Calculated properties

1. InGaS3 [R3m]: r2SCAN+rVV10 volume of the conventional unit cell (hexagonal axes) 330.3 Å³, number of formula units Z 3
2. hexagonal rhenium cobalt germanide ReCoGe [P6̄2m]: DFT-HSE06 (remark: doubtful) unit cell volume (Z = 3) 118.2 Å³, volume per atom 13.14 Å³